DFT results

- GaMg₃Ba in P2₁/m: DFT-r2SCAN V/N 28 A^3/atom